Computed values

## PdNiReSe6 in P312, no. 149
rVV10 results
formation energy: -0.1 eV per atom

## LaY3Se4 in P63/mmc
r²SCAN+rVV10 results
formation energy: -2.1 eV per atom

## C7H10N2O in Pca21
r²SCAN+rVV10 results
formation energy: -0.2 eV per atom

## KAg2PSe4 in I-42m
DFT-r2SCAN results
formation energy: -0.5 eV per atom